Computed values

r2SCAN+rVV10 run on amorphous Ge₃₆P₇Se₅₁S₆ (remark: a learned potential made the glass) finished: mean Born charge (Ge) = 2.25 e, mean Born charge (P) = 0.06 e, mean Born charge (S) = -1.66 e, mean Born charge (Se) = -1.40 e
r2SCAN+rVV10 run on amorphous N₃₈Si₃₂H₃₀ (2.261 g/cc) (remark: a learned potential made the glass) finished: mean Born charge (H) = -0.17 e, mean Born charge (N) = -2.25 e, mean Born charge (Si) = 2.84 e
r2SCAN+rVV10 run on amorphous Si₀.₇₈B₀.₂₂O₁.₄₇N₀.₂₈ (remark: a learned potential made the glass) finished: mean Born charge (B) = 2.12 e, mean Born charge (N) = -1.97 e, mean Born charge (O) = -1.68 e, mean Born charge (Si) = 3.24 e
r2SCAN+rVV10 run on amorphous Sb₃₃Ge₁₇S₅₀ (remark: a learned potential made the glass) finished: mean Born charge (Ge) = 2.39 e, mean Born charge (S) = -1.97 e, mean Born charge (Sb) = 1.79 e
r2SCAN+rVV10 run on amorphous Hf₀.₅₄Al₀.₄₆O₀.₈₁₂N₀.₆₃₈ (remark: a learned potential made the glass) finished: mean Born charge (Al) = 2.85 e, mean Born charge (Hf) = 4.64 e, mean Born charge (N) = -2.92 e, mean Born charge (O) = -2.40 e
r2SCAN+rVV10 run on amorphous 47.1Al₂O₃-39.7SrO-13.2SiO₂ (mol%) (remark: a learned potential made the glass) finished: mean Born charge (Al) = 2.57 e, mean Born charge (O) = -1.82 e, mean Born charge (Si) = 3.01 e, mean Born charge (Sr) = 2.42 e
r2SCAN+rVV10 run on amorphous In88Ga6Si6 oxide (remark: a learned potential made the glass) finished: mean Born charge (Ga) = 3.00 e, mean Born charge (In) = 3.25 e, mean Born charge (O) = -2.11 e, mean Born charge (Si) = 3.31 e
r2SCAN+rVV10 run on amorphous Ge₂₄Sb₁₅Se₄₀Te₂₁ (remark: a learned potential made the glass) finished: mean Born charge (Ge) = 2.35 e, mean Born charge (Sb) = 2.81 e, mean Born charge (Se) = -1.75 e, mean Born charge (Te) = -1.29 e
r2SCAN+rVV10 run on amorphous Sn62Ga20Hf10Si8 oxide (remark: a learned potential made the glass) finished: mean Born charge (Ga) = 3.04 e, mean Born charge (Hf) = 4.88 e, mean Born charge (O) = -2.06 e, mean Born charge (Si) = 3.41 e, mean Born charge (Sn) = 4.09 e
r2SCAN+rVV10 run on amorphous Si₃₀Ge₂₀Se₃₁Te₁₉ (remark: a learned potential made the glass) finished: mean Born charge (Ge) = 1.33 e, mean Born charge (Se) = -1.57 e, mean Born charge (Si) = 1.49 e, mean Born charge (Te) = -1.28 e
r2SCAN+rVV10 run on amorphous 72.4In₂O₃-17.2SiO₂-10.3SnO₂ (mol%) (remark: a learned potential made the glass) finished: mean Born charge (In) = 3.27 e, mean Born charge (O) = -2.09 e, mean Born charge (Si) = 3.29 e, mean Born charge (Sn) = 4.00 e
r2SCAN+rVV10 run on amorphous 66.7SiO₂-23.3Na₂O-10Li₂O (mol%) (remark: a learned potential made the glass) finished: mean Born charge (Li) = 1.00 e, mean Born charge (Na) = 1.06 e, mean Born charge (O) = -1.59 e, mean Born charge (Si) = 2.92 e